Calculated properties

* hexagonal Sc3Pd2In3 (space group P-62m), neutral Sc vacancy (V_Sc): DFT-r2SCAN change in net magnetic moment per vacancy 0.00 μB
* AsSe2 (space group C2/m): r2SCAN + spin-orbit coupling (remark: The undoped crystal's own electrons and holes change the coefficient by 10 μV/K or more up to 10¹⁹ per cm³ at 900 K, and the second set's often at heavier doping and lower temperature too. Those values hang on the gap, and on giving electrons and holes the same relaxation time. r2SCAN usually makes a gap too narrow. HSE06 gives these bands a gap of 1.08 eV) intrinsic σ/τ along the most conductive axis at 600 K 0.015 ×10¹⁸ per Ω m s, intrinsic σ/τ along the most conductive axis at 900 K 0.29 ×10¹⁸ per Ω m s, σ/τ (no doping, second principal direction, T = 600 K) 0.0078 ×10¹⁸ per Ω m s, σ/τ (no doping, second principal direction, T = 900 K) 0.15 ×10¹⁸ per Ω m s, electrical conductivity divided by relaxation time (undoped, third-best conducting axis, 600 K) 0.0023 ×10¹⁸ per Ω m s, electrical conductivity divided by relaxation time (undoped, third-best conducting axis, 900 K) 0.051 ×10¹⁸ per Ω m s
* orthorhombic SnWO4 (space group Pnna): the Bethe-Salpeter equation (on r2SCAN's bands) S1 exciton binding energy (BSE) 0.321 eV, exciton singlet–triplet splitting 26.5 meV, energy spacing from the lowest singlet exciton (S1) to the first nondark one 45 meV
* AgCrHfS4 (space group Cm): r2SCAN and PBEsol+U (remark: signs depend on the cell's orientation) e11 coefficient 0.06 C/m², e12 coefficient -0.04 C/m², e13 coefficient 0.04 C/m², e15 coefficient -0.09 C/m², e24 coefficient 0.03 C/m², e26 coefficient 0.62 C/m²
* 8H-ZnS, 600 K: DFT-r2SCAN phonon frequency at which cumulative κ_lat reaches 50% of the total 49 cm⁻¹, phonon frequency at which cumulative κ_lat reaches 90% of the total 109 cm⁻¹
* La2O3(01-11) [P-3m1] contacted by ZrTe2(0001) [P-3m1], fit 2: r2SCAN+rVV10 with HSE06 band edges (remark: this method failed a lab check: a barrier's change between two metals on one substrate) n-type Schottky barrier height 3.99 eV, p-type Schottky barrier height 1.28 eV
* C8H14S4 (space group P-1): r2SCAN+rVV10 shifted to the HSE06 gap n(589 nm) at 17° from the b axis 1.79, refractive index for 589 nm light polarised at an angle of 48° to the a-axis 1.83, index of refraction at 589 nm for light polarized 27° from the c-axis 1.89
* ZrTi3Se6 (space group R-3): DFT-r2SCAN modulus of elasticity in shear 42.6 GPa, elastic modulus 102 GPa, Poisson coefficient 0.20, density ρ 5.38 g cm⁻³, bulk modulus (K) 57.1 GPa, universal anisotropy factor AU 0.16